| crystal | symmetry | case | functional | remark | result | experiment |
|---|---|---|---|---|---|---|
| Sr2ZnTeO6 | C2/m | - | r2SCAN | - | mean electronic relative permittivity 3.925; long-wavelength refractive index (mean over directions) 1.981 | - |
| RbLi2InCl6 | R-3, No. 148 | - | PBEsol | - | mean electronic relative permittivity 2.671; long-wavelength refractive index (mean over directions) 1.634; birefringence (extraordinary less ordinary index) -0.115 | - |
| NaZnSb | P63/mmc | - | PBEsol | doubtful: two programs disagree under PBEsol | mean electronic relative permittivity 14.23; long-wavelength refractive index (mean over directions) 3.772 | - |
| BaSr<sub>4</sub>N<sub>2</sub>S<sub>2</sub> | C2/m, no. 12 | - | r2SCAN+D3(BJ) | doubtful | mean electronic relative permittivity 5.324; long-wavelength refractive index (mean over directions) 2.308 | - |
| Tl<sub>3</sub>NbO<sub>4</sub> | Imm2, no. 44 | at 6 GPa | GAM | - | mean electronic relative permittivity 5.939; long-wavelength refractive index (mean over directions) 2.437 | - |
| KLiO | P4/nmm | - | AK13 | - | mean electronic relative permittivity 2.721; long-wavelength refractive index (mean over directions) 1.650; birefringence (extraordinary less ordinary index) 0.009 | - |
| AgCuSc<sub>2</sub>S<sub>4</sub> | I-42m, no. 121 | - | PBEsol | - | mean electronic relative permittivity 7.817; long-wavelength refractive index (mean over directions) 2.796 | - |
| ordered FrNaTe<sub>0.75</sub>Se<sub>0.25</sub> | I4mm, no. 107 | - | r2SCAN+D4 | - | mean electronic relative permittivity 4.125; long-wavelength refractive index (mean over directions) 2.031; birefringence (extraordinary less ordinary index) -0.018 | - |
| Mg3AsClI2 | Pm, No. 6 | - | LDA | - | mean electronic relative permittivity 4.385; long-wavelength refractive index (mean over directions) 2.094 | - |
| Li<sub>3</sub>Au<sub>3</sub>H<sub>4</sub>F<sub>2</sub> | Cm, no. 8 | - | PBEsol | doubtful | mean electronic relative permittivity 11.79; long-wavelength refractive index (mean over directions) 3.433 | - |
| potassium hexachloroplumbate (K<sub>2</sub>PbCl<sub>6</sub>) | P-3m1, no. 164 | - | PBEsol | doubtful | mean electronic relative permittivity 3.362; long-wavelength refractive index (mean over directions) 1.834 | - |
| MgK<sub>2</sub>ZnH<sub>5</sub>F | I4mm, no. 107 | - | PBEsol | doubtful | mean electronic relative permittivity 4.039; long-wavelength refractive index (mean over directions) 2.010 | - |
| YLiO<sub>2</sub> | P6<sub>3</sub>/mmc, no. 194 | - | LDA+U | - | mean electronic relative permittivity 3.481; long-wavelength refractive index (mean over directions) 1.866; birefringence (extraordinary less ordinary index) -0.239 | - |
| BaPdF6 | Fm-3m | - | EV93 | - | mean electronic relative permittivity 2.260; long-wavelength refractive index (mean over directions) 1.503; birefringence (extraordinary less ordinary index) 0.000 | - |
| K<sub>2</sub>PbSeTe | P2<sub>1</sub>/m, no. 11 | - | PBEsol | - | mean electronic relative permittivity 5.702; long-wavelength refractive index (mean over directions) 2.388 | - |
| MgIn<sub>2</sub>Se<sub>3</sub>S | P1, no. 1 | - | PBEsol | - | mean electronic relative permittivity 6.673; long-wavelength refractive index (mean over directions) 2.583 | - |
| ordered Rb<sub>0.5</sub>Na<sub>0.5</sub>MgP | P4mm, no. 99 | - | SG4 | doubtful | mean electronic relative permittivity 6.723; long-wavelength refractive index (mean over directions) 2.593 | - |
| FrGaO<sub>2</sub> | I-42d, no. 122 | under biaxial strain of -1.2% in the (001) plane | SG4 | - | mean electronic relative permittivity 3.835; long-wavelength refractive index (mean over directions) 1.958; birefringence (extraordinary less ordinary index) -0.007 | - |
| La2Al2Se3S | Pm | - | r2SCAN | - | mean electronic relative permittivity 11.48; long-wavelength refractive index (mean over directions) 3.388 | - |
| NaP<sub>3</sub> | I4/mcm, no. 140 | - | r2SCAN | doubtful | mean electronic relative permittivity 8.018; long-wavelength refractive index (mean over directions) 2.832 | - |
| rubidium selenide (Rb<sub>2</sub>Se) | Fdd2, no. 43 | - | PBEsol | - | mean electronic relative permittivity 3.711; long-wavelength refractive index (mean over directions) 1.926; lowest optical phonon at the zone centre (negative if imaginary) 16.88 cm⁻¹ | - |
| Ca<sub>5</sub>B<sub>3</sub>O<sub>9</sub>F | Cm, no. 8 | uniaxial strain ε = -0.75% along [010] | r2SCAN+D3(BJ) | - | mean electronic relative permittivity 2.790; long-wavelength refractive index (mean over directions) 1.670 | - |
| Rh2O3(II)-type indium oxide | - | under biaxial strain of +4.5% in the (001) plane | r2SCAN+D3(BJ)-ATM | doubtful | mean electronic relative permittivity 5.002; long-wavelength refractive index (mean over directions) 2.236 | unstrained In2O3 (Ia-3): electronic permittivity = 4.08 (single crystal), refractive index = 2.043 (single crystal, at 800 nm) |
| Cs<sub>3</sub>YNb<sub>2</sub>O<sub>8</sub> | P-3m1, no. 164 | - | r2SCAN+D3(BJ) | - | mean electronic relative permittivity 3.193; long-wavelength refractive index (mean over directions) 1.787; birefringence (extraordinary less ordinary index) -0.007 | - |